DFT results

Task: estimate the r2SCAN+rVV10 result for LiLu5Se8 (No. 8).
Answer: total spin moment per formula unit 0.00 μB

Q: What does r2SCAN meta-GGA give for BiCrTeO6 (P-31c)?
A: The net magnetic moment is 0.00 μB/formula unit.

Task: estimate the r2SCAN+U result for Ra2CoPoO6 (No. 225) (remark: the magnetic order is undecided).
Answer: magnetic moment per formula unit 0.00 μB

Q: What does DFT (PBE) give for ZnZrN2 (No. 14)?
A: The net magnetic moment is 0.00 μB/formula unit.

Task: estimate the r2SCAN meta-GGA result for Y4PtSe3 (No. 139).
Answer: magnetic moment 1.39 μB/formula unit

Task: estimate the r2SCAN meta-GGA result for nickel carbodiimide (No. 63).
Answer: magnetic moment 0.00 μB/formula unit

Task: estimate the DFT (PBE) result for Cr2TaNbSe8 (No. 6) (remark: another spin order may be lower).
Answer: net magnetic moment 5.40 μB/formula unit

Task: estimate the MS-PBEl result for Ti2CrIr2CuGa2 (No. 115) (remark: another spin order may be lower).
Answer: magnetic moment 1.55 μB/formula unit

Task: estimate the optB86b-vdW result for CrAu3 (No. 221) (remark: not the ground state).
Answer: net magnetic moment 0.00 μB/formula unit

Task: estimate the r2SCAN meta-GGA result for Y2Ta3Si4 (No. 14).
Answer: net magnetic moment 0.00 μB/formula unit

Task: estimate the DFT (PBEsol) result for EuPtGe3 (No. 107) (remark: other calculations of this phase find no net moment).
Answer: magnetic moment 6.78 μB per formula unit

Task: estimate the DFT (PBEsol) result for high-temperature hexagonal cesium copper trichloride.
Answer: total magnetization per formula unit 1.0 Bohr magnetons

Task: estimate the r2SCAN meta-GGA result for ZrMnSi2 (No. 71).
Answer: total magnetization per formula unit 0.00 Bohr magnetons

Task: estimate the PBE+U result for Ti2MnNb6O21 (No. 8) (remark: another spin order may be lower).
Answer: magnetic moment per formula unit 3.0 μB

Task: estimate the r2SCANh result for perovskite sodium manganese trifluoride (remark: in its own antiferromagnetic order).
Answer: total magnetic moment 0.00 μB/formula unit

Task: estimate the r2SCAN meta-GGA result for Co5Si9P (P-1).
Answer: total spin moment 0.00 μB/formula unit

Q: What does HSE03 give for Cu4MnTe4 (No. 121)?
A: The total magnetic moment is 3.57 μB per formula unit.

Q: What does r2SCAN meta-GGA give for CuCdGaS3 (No. 8)?
A: The total moment μ_tot is 0.00 μB per formula unit.

Task: estimate the r2SCAN meta-GGA result for Rb2Na5O2Cl3 (No. 139).
Answer: magnetic moment 0.00 μB/formula unit

Q: What does r2SCAN+rVV10 give for Cs2TcI2Br4 (No. 139)?
A: The net magnetic moment is 0.00 μB/formula unit.

Task: estimate the PBEsol+SOC result for Sr2CoZnO2Te2 (No. 156) (remark: another spin order may be lower).
Answer: net magnetic moment 2.74 μB/formula unit

Q: What does HLE16 give for PbRuTeO6 (P312) (remark: other calculations of this phase find no net moment)?
A: The total magnetic moment is 2.00 μB/formula unit.

Task: estimate the r2SCAN meta-GGA result for Mg2Zr6Co5Ru3 (No. 6) (remark: another spin order may be lower).
Answer: total magnetic moment per formula unit 2.63 μB

Q: What does r2SCAN+rVV10 give for Ca3SnS4 (Pm-3m)?
A: The total magnetic moment is 0.00 μB/formula unit.

Task: estimate the r2SCANh result for MoSbF6 (No. 147) (remark: not the ground state; doubtful: the cells may be in different spin or electronic states, so their differences needn't come from the stated change).
Answer: magnetic moment 2.33 μB/formula unit

Q: What does HSE06+D3(BJ) give for LaGdH2I4 (No. 12) (remark: another spin order may be lower)?
A: The net moment per formula unit is 7.00 μB.

Q: What does r2SCAN meta-GGA give for Co3Sb4O6F6 (No. 217)?
A: The total moment μ_tot is 0.00 μB per formula unit.

Task: estimate the r2SCAN meta-GGA result for LiLu15Ti7MoO40 (P1).
Answer: net moment per formula unit 0.00 μB

Q: What does r2SCAN meta-GGA give for CaLa2O4 (No. 122)?
A: The magnetic moment is 0.00 μB/formula unit.

Task: estimate the r2SCAN meta-GGA result for V2RhPt9 (No. 123).
Answer: magnetic moment 1.45 μB/formula unit

Task: estimate the DFT (PBE) result for Ca5Co17Ge6Si2 (No. 38) (remark: another spin order may be lower).
Answer: net moment 11.79 μB/formula unit

Task: estimate the r2SCAN meta-GGA result for WFe7Al12Si10 (No. 146).
Answer: net moment per formula unit 6.0 μB